Zn4As8O7 (P3, No. 143), carriers: electrons | HSE06 with spin-orbit coupling where it matters, at 300 K | density-of-states mass of the electrons in HSE06 1.28 mₑ